At the r2SCAN+rVV10 level, InSbTe₃ (P2₁/m) shows an atomic volume of 32.2 Å³/atom.